Computed values

| compound | symmetry | case | functional | remark | result | measured |
|---|---|---|---|---|---|---|
| Al4C3(0001)/MgPSe3(0001) junction | - | - | r2SCAN+rVV10 with HSE06 band edges | - | valence offset (film less substrate) 2.26 eV; conduction offset (film less substrate) 1.40 eV | - |
| GaNbI8 | C2/m, #12 | - | r2SCAN+U | - | shear modulus 3 GPa; Young's modulus 7 GPa | - |
| Sc8HfB12N2F | R3m | - | PBEsol | - | formation energy -1.25 eV/atom | - |
| CaPd6In6 | Immm, #71 | - | r²SCAN | - | volume 19.1 Å³/atom | - |
| K2TlPaTe4 | P2/m, #10 | - | r2SCAN+rVV10 | - | electrons per atom (filled shells, Pa 5f) 1.7; band centre from the valence band top (filled shells, Pa 5f) -1.21 eV; electrons per atom (filled shells, Te 5s) 1.7; band centre from the valence band top (filled shells, Te 5s) -10.40 eV; electrons per atom (filled shells, Te 5p) 4.5; band centre from the valence band top (filled shells, Te 5p) -1.91 eV | - |
| WSi2(110)/Sb2Te(0001) interface, coincidence cell 2 | - | - | r2SCAN+rVV10 | - | work of separation 1.76 J/m²; shortest distance across 2.70 Å; contact potential 0.0393 eV | - |
| Y2PdPt3Al4 | P-4m2, #115 | - | r²SCAN | - | states at the Fermi level per eV per atom of its element (Y 4d) 1.07; states at the Fermi level per eV per atom of its element (Pd 4d) 0.43; states at the Fermi level per eV per atom of its element (Pt 5d) 0.35; states at the Fermi level per eV per atom of its element (Al 3p) 0.64 | - |
| NaDySe2 | R-3m | N on Se's site, in the growth that favours it most | r2SCAN+rVV10 with HSE06 band edges | further charges may be stable | formation energy with Fermi level in mid gap 1.33 eV | - |
| Y2Cu5Bi | Pmm2, #25 | - | r²SCAN | - | net magnetic moment 0.00 μB/atom | - |
| LaBi(100)/ZrAl3(001) interface | - | - | r2SCAN+rVV10 | - | work of separation 1.31 J/m²; shortest distance across 2.72 Å; contact potential -0.53 eV | - |
| ScZr2Ni9 | R-3m | - | r²SCAN | - | states at the Fermi level per eV per atom of its element (Sc 3d) 0.43; states at the Fermi level per eV per atom of its element (Zr 4d) 0.52; states at the Fermi level per eV per atom of its element (Ni 3d) 0.85 | - |
| trigonal V6C5 | - | 600 K | r²SCAN | - | cubic forces at classical thermal displacements percent of harmonic 15; four phonon percent of heat carrying phonons scattering 4; tunnelling percent of conductivity 5 | - |
| CuHg2BS4 | I-4, #82 | - | HSE06 | - | calculated band gap 1.26 eV | - |
| AgAlTe2 | I-42d | +1.6% biaxial strain in the (110) plane, other dimensions held | HSE06 | - | calculated band gap 1.93 eV | unstrained AgAlTe2 (chalcopyrite, I-42d): band gap 2.35 eV |
| Cu3Au4Al | I4/mmm, #139 | - | r²SCAN | - | states at Fermi level with spin-orbit coupling 0.29 per eV per atom | - |
| Heusler AgAuZn2 | - | - | r²SCAN | - | permittivity at 633 nm (ε1) -14; permittivity at 633 nm (ε2) 2.0 | - |
| copper(I) phosphate (Cu3PO4) | P-43m, #215 | electrons in the conduction band | r2SCAN with spin–orbit coupling | The undoped crystal's own electrons and holes change the coefficient by 10 μV/K or more up to 10²⁰ per cm³ at 300 K, up to 10²⁰ at 600 K and up to 10²⁰ at 900 K, and the second set's often at heavier doping and lower temperature too. Those values, of which some even have their sign reversed, hang on the overlap, and on giving electrons and holes the same relaxation time. r2SCAN can close a real gap. HSE06 gives these bands a gap of 1.15 eV | Seebeck coefficient at 600 K (doping 1e+18 per cm³) -3 μV/K; Seebeck coefficient at 600 K (doping 1e+19 per cm³) -3 μV/K; Seebeck coefficient at 600 K (doping 1e+20 per cm³) -8 μV/K; Seebeck coefficient at 600 K (doping 1e+21 per cm³) -30 μV/K | - |
| TlAg2ReBr8 | P2/m, #10 | - | HSE06 | - | calculated least direct gap 0.60 eV | - |
| Mn3AlTe6 | Pm | at 300 K | r2SCAN+rVV10 | - | median free path (heat carriers) 22 nm; median speed (heat carriers) 1.4 km/s; median lifetime (heat carriers) 14 ps | - |
| PdCu2Te6 | P-31m | +1.5% biaxial strain in the (0001) plane | WC+SOC | - | density of states within about 0.2 eV of the Fermi level 0.553 states/eV per atom | - |
| Sc4GeO8 | C2/m | - | PBEsol | - | volume 11.8 Å³/atom | - |
| HfVSe4 | C2/m, #12 | - | r2SCAN+rVV10 | - | states at the Fermi level 0.25 per eV per atom | - |
| VP2O7 | P21, #4 | 600 K | r2SCAN+U | - | lattice thermal conductivity (a) 2.4 W/(m K); lattice thermal conductivity (b) 1.6 W/(m K); lattice thermal conductivity (c) 1.9 W/(m K) | - |
| Cu6SnWSe4S4 | Imm2, #44 | biaxially strained by +1.6% in the (010) plane | PBEsol | - | lowest optical phonon at the zone centre (negative if imaginary) 48.70 cm⁻¹ | - |